According to HSE06, BaGaN in C2/m has a maximum magnitude of the atomic-sphere moment μ(N) of 0.22 Bohr magnetons.

According to HSE06, rhombohedral F12K2SrZn3 in R-3m, rhombohedral has a maximum magnitude of the atomic-sphere moment μ(Zn) of 0.21 Bohr magnetons and a maximum magnitude of the atomic-sphere moment μ(F) of 0.16 Bohr magnetons.

At the HSE06 level, monoclinic CaFeO12P4 in C2/c, monoclinic shows a maximum magnitude of the atomic-sphere moment μ(Fe) of 3.47 Bohr magnetons.

According to HSE06, cubic CrF6Fr2K in Fm-3m, cubic has a maximum magnitude of the atomic-sphere moment μ(Cr) of 2.45 Bohr magnetons.

At the HSE06 level, trigonal AlMn2O9Sr3 in P-3m1, trigonal shows a maximum magnitude of the atomic-sphere moment μ(Mn) of 2.51 Bohr magnetons and a maximum magnitude of the atomic-sphere moment μ(O) of 0.15 Bohr magnetons.

According to HSE06, rhombohedral Cs2O12PaPt3 in R-3m, rhombohedral has a maximum magnitude of the atomic-sphere moment μ(Pt) of 0.41 Bohr magnetons and a maximum magnitude of the atomic-sphere moment μ(O) of 0.36 Bohr magnetons.

According to HSE06, Ca3MnN4 in Pnma has a maximum magnitude of the atomic-sphere moment μ(Mn) of 0.89 Bohr magnetons.

According to HSE06, monoclinic CeFH2O2 in P2_1/m, monoclinic has a maximum magnitude of the atomic-sphere moment μ(Ce) of 0.95 Bohr magnetons.

At the HSE06 level, orthorhombic Al2CoO8Te in Cmmm, orthorhombic shows a maximum magnitude of the atomic-sphere moment μ(Co) of 0.79 Bohr magnetons.

According to HSE06, tetragonal BaNaO4U in I4mm, tetragonal has a maximum magnitude of the atomic-sphere moment μ(U) of 0.83 Bohr magnetons.

According to HSE06, monoclinic Cu2In2O5 in P2/c, monoclinic has a maximum magnitude of the atomic-sphere moment μ(Cu) of 0.72 Bohr magnetons and a maximum magnitude of the atomic-sphere moment μ(O) of 0.14 Bohr magnetons.

At the HSE06 level, monoclinic CuO9Rh2Sr4 in C2, monoclinic shows a maximum magnitude of the atomic-sphere moment μ(Cu) of 0.69 Bohr magnetons, a maximum magnitude of the atomic-sphere moment μ(Rh) of 0.62 Bohr magnetons and a maximum magnitude of the atomic-sphere moment μ(O) of 0.21 Bohr magnetons.

According to HSE06, Sr2PtN2 in I4/mmm has a maximum magnitude of the atomic-sphere moment μ(Pt) of 0.58 Bohr magnetons and a maximum magnitude of the atomic-sphere moment μ(N) of 0.42 Bohr magnetons.

According to HSE06, rhombohedral CrO12Rb2U3 in R-3m, rhombohedral has a maximum magnitude of the atomic-sphere moment μ(Cr) of 1.68 Bohr magnetons.

According to HSE06, triclinic La3O8Os in P-1, triclinic has a maximum magnitude of the atomic-sphere moment μ(Os) of 0.39 Bohr magnetons.

According to HSE06, trigonal Br6Cl2Fe2Tl in P-3, trigonal has a maximum magnitude of the atomic-sphere moment μ(Fe) of 3.82 Bohr magnetons, a maximum magnitude of the atomic-sphere moment μ(Tl) of 0.23 Bohr magnetons and a maximum magnitude of the atomic-sphere moment μ(Cl) of 0.19 Bohr magnetons.

According to HSE06, SrZnNi(PO4)2 in P-1 has a maximum magnitude of the atomic-sphere moment μ(Ni) of 1.72 Bohr magnetons.

At the HSE06 level, triclinic Cl6MnRbSe in P1, triclinic shows a maximum magnitude of the atomic-sphere moment μ(Mn) of 3.69 Bohr magnetons.

According to HSE06, monoclinic Co2F7Tl3 in C2, monoclinic has a maximum magnitude of the atomic-sphere moment μ(Co) of 2.63 Bohr magnetons.

At the HSE06 level, Li6CoOF6 in C2/m shows a maximum magnitude of the atomic-sphere moment μ(Co) of 2.57 Bohr magnetons.

According to HSE06, rhombohedral BaC4Co3O12 in R3, rhombohedral has a maximum magnitude of the atomic-sphere moment μ(Co) of 2.64 Bohr magnetons.

According to HSE06, monoclinic Li4O6RhTi in C2, monoclinic has a maximum magnitude of the atomic-sphere moment μ(Rh) of 0.58 Bohr magnetons.

At the HSE06 level, CoSbF5 in C2/c shows a maximum magnitude of the atomic-sphere moment μ(Co) of 2.62 Bohr magnetons.

According to HSE06, trigonal Cl9Mg2MnRb3 in P-3m1, trigonal has a maximum magnitude of the atomic-sphere moment μ(Mn) of 4.48 Bohr magnetons.